spinel LiV2O4, u: 3.5, double counting: following, kelvin: 600 by PBEsol+DMFT at 600 K with U = 3.5 eV => relative DMFT spectral weight of the magnetic ions at the poorer gap edge (taken as 0 for no gap or a gap set by a wide band) 0.0 %
intermetallic Ti4Mn3Cu in Im-3m, double counting: fixed, kelvin: 600 by PBEsol+DMFT at 600 K with a fixed double counting => relative DMFT spectral weight of the magnetic ions at the poorer gap edge (taken as 0 for no gap or a gap set by a wide band) 0.0 %, mean persistent Mn moment (DMFT) 0.5 Bohr magnetons
pyrite cobalt disulfide, j: 0.4, double counting: fixed, kelvin: 600 by PBEsol+DMFT at 600 K with J = 0.4 eV and a fixed double counting => relative DMFT spectral weight of the magnetic ions at the poorer gap edge (taken as 0 for no gap or a gap set by a wide band) 0.0 %
manganese nickel copper silicide Mn4Ni3Cu3Si2 in P-6m2, double counting: fixed, kelvin: 600 by PBEsol+DMFT at 600 K with a fixed double counting => relative DMFT spectral weight of the magnetic ions at the poorer gap edge (taken as 0 for no gap or a gap set by a wide band) 0.0 %
intermetallic Ni9Bi in I4/mmm, double counting: fixed, kelvin: 600 by PBEsol+DMFT at 600 K with a fixed double counting => relative DMFT spectral weight of the magnetic ions at the poorer gap edge (taken as 0 for no gap or a gap set by a wide band) 0.0 %
intermetallic CoNi8In5 in Amm2, double counting: fixed, kelvin: 600 by PBEsol+DMFT at 600 K with a fixed double counting => relative DMFT spectral weight of the magnetic ions at the poorer gap edge (taken as 0 for no gap or a gap set by a wide band) 0.0 %
tantalum iron boride TaFeB in P-62m by PBEsol+DMFT at 600 K with a fixed double counting => relative DMFT spectral weight of the magnetic ions at the poorer gap edge (taken as 0 for no gap or a gap set by a wide band) 0.0 %
intermetallic YFe4Pd2 in P42/mnm, double counting: fixed, kelvin: 600 by PBEsol+DMFT at 600 K with a fixed double counting => relative DMFT spectral weight of the magnetic ions at the poorer gap edge (taken as 0 for no gap or a gap set by a wide band) 0.0 %, mean persistent Fe moment (DMFT) 2.4 Bohr magnetons